Calculated properties

TcHBrCl6 [P1] by r²SCAN+rVV10 shifted to the HSE06 gap => refractive index n (λ → ∞) 2.05, electronic dielectric constant 4.19, n(589 nm) 2.18, birefringence Δn at long wavelengths 0.452, birefringence (λ = 589 nm) 0.566, lowest photon energy with direct absorption coefficient α_dir ≥ 1 μm⁻¹ 2.74 eV
S4I2O15 [P1] by r²SCAN+rVV10 shifted to the HSE06 gap => refractive index n (λ → ∞) 1.84, electronic dielectric constant 3.38, n(589 nm) 1.88, birefringence Δn at long wavelengths 0.263, birefringence (λ = 589 nm) 0.296, Abbe value 27
FGeSr [#166] by r²SCAN shifted to the HSE06 gap => refractive index n (λ → ∞) 2.95, electronic dielectric constant 8.67, n(589 nm) 3.49, birefringence Δn at long wavelengths 0.467, birefringence (λ = 589 nm) 0.827, lowest photon energy with direct absorption coefficient α_dir ≥ 1 μm⁻¹ 1.64 eV
Br8PuSr2Tl [#10] by r²SCAN+rVV10 shifted to the HSE06 gap => refractive index n (λ → ∞) 1.77, electronic dielectric constant 3.12, n(589 nm) 1.80, birefringence Δn at long wavelengths 0.038, birefringence (λ = 589 nm) 0.041, Abbe value 34
As12Os4Th [#204] by r²SCAN shifted to the HSE06 gap => refractive index n (λ → ∞) 4.43, electronic dielectric constant 19.6, n(589 nm) 4.87, lowest photon energy with direct absorption coefficient α_dir ≥ 1 μm⁻¹ 1.14 eV, calculated absorption onset energy minus bandgap 0.43 eV, lowest photon energy with direct absorption coefficient α_dir ≥ 10 μm⁻¹ 1.67 eV
CaO8Rb3V2 [#12] by r²SCAN shifted to the HSE06 gap => refractive index n (λ → ∞) 1.93, electronic dielectric constant 3.74, n(589 nm) 2.26, birefringence Δn at long wavelengths 0.328, birefringence (λ = 589 nm) 0.988, lowest photon energy with direct absorption coefficient α_dir ≥ 1 μm⁻¹ 2.33 eV
AuKNaP [#11] by r²SCAN+rVV10 shifted to the HSE06 gap => refractive index n (λ → ∞) 2.92, electronic dielectric constant 8.50, n(589 nm) 2.94, birefringence Δn at long wavelengths 1.084, birefringence (λ = 589 nm) 0.977, lowest photon energy with direct absorption coefficient α_dir ≥ 1 μm⁻¹ 1.51 eV
FeGeLiNb [#216] by r²SCAN shifted to the HSE06 gap => refractive index n (λ → ∞) 4.63, electronic dielectric constant 21.4, n(589 nm) 6.98, lowest photon energy with direct absorption coefficient α_dir ≥ 1 μm⁻¹ 2.08 eV, calculated absorption onset energy minus bandgap 0.83 eV, lowest photon energy with direct absorption coefficient α_dir ≥ 10 μm⁻¹ 2.21 eV
AuGaO2 [#194] by r²SCAN shifted to the HSE06 gap => refractive index n (λ → ∞) 2.60, electronic dielectric constant 6.77, n(589 nm) 2.85, birefringence Δn at long wavelengths 0.426, birefringence (λ = 589 nm) 0.664, lowest photon energy with direct absorption coefficient α_dir ≥ 1 μm⁻¹ 2.79 eV
F2Mn3O4 [#8] by r²SCAN+U shifted to the HSE06 gap => refractive index n (λ → ∞) 2.33, electronic dielectric constant 5.45, n(589 nm) 2.69, birefringence Δn at long wavelengths 0.200, birefringence (λ = 589 nm) 0.312, lowest photon energy with direct absorption coefficient α_dir ≥ 1 μm⁻¹ 2.33 eV
Br5GaH2 [#1] by r²SCAN+rVV10 shifted to the HSE06 gap => refractive index n (λ → ∞) 1.82, electronic dielectric constant 3.33, n(589 nm) 1.86, birefringence Δn at long wavelengths 0.153, birefringence (λ = 589 nm) 0.164, Abbe value 30
CdH5KRb2 [#140] by r²SCAN shifted to the HSE06 gap => refractive index n (λ → ∞) 1.70, electronic dielectric constant 2.89, n(589 nm) 1.75, birefringence Δn at long wavelengths 0.018, birefringence (λ = 589 nm) 0.022, Abbe value 21